{"formula": "film of Re(0001) (P6₃/mmc) on Si₂N₂O(010) (Cmc2₁), coincidence cell 3", "xc": "r2SCAN+rVV10 with HSE06 band edges", "remark": "this method failed a lab check: a barrier's change between two metals on one substrate", "electron barrier [eV]": 4.10, "hole barrier [eV]": 2.55}
{"formula": "monoclinic GeS₂Sr₂Te₂", "sg": "P2₁/m", "xc": "HSE06 + spin-orbit coupling", "undoped Seebeck coefficient (600 K) [μV/K]": -238, "undoped Seebeck coefficient (900 K) [μV/K]": -213}
{"formula": "BaSrMgWO6", "sg": "F-43m", "xc": "r2SCAN meta-GGA", "gap slope with pressure [meV/GPa]": 8.6, "computed gap slope with log volume [eV]": -1.20, "computed least direct gap slope with log volume [eV]": -1.29, "hydrostatic bulk modulus [GPa]": 140}
{"formula": "orthorhombic strontium calcium zinc phosphide SrCaZnP₂", "sg": "Cmc2₁", "xc": "r2SCAN meta-GGA", "electron Frohlich coupling": 0.991, "electron polaron binding [meV]": 34, "electron polaron mass [m_e]": 0.66, "hole Frohlich coupling": 0.882, "hole polaron binding [meV]": 30, "hole polaron mass [m_e]": 0.47}
{"formula": "orthorhombic calcium indium phosphide Ca₃InP₃", "sg": "Pnma", "case": "vacant indium site", "xc": "HSE06 hybrid DFT", "remark": "further charges may be stable", "transition level above valence band (+3/+1) [eV]": 0.32, "transition level below conduction band (+3/+1) [eV]": 1.36, "transition level above valence band (+1/-3) [eV]": 0.72, "transition level below conduction band (+1/-3) [eV]": 0.95}
{"formula": "monoclinic ordered Rb₀.₂Na₀.₈Br", "sg": "C2/m", "xc": "r2SCAN+rVV10", "volume [Å³ per atom]": 28.5}
{"formula": "MgHf2O5", "sg": "Cmcm", "case": "(001) surface, ending in half a plane of MgO over O, from the bulk band edges", "xc": "HSE06 hybrid DFT", "surface ionization energy [eV]": 7.05}
{"formula": "monoclinic niobium tin sulfide NbSn₂S₆", "sg": "C2/m", "case": "ε_[001] = +3%, uniaxial", "xc": "r2SCAN+rVV10", "density of states within about 0.2 eV of the Fermi level [states/eV per atom]": 0.194}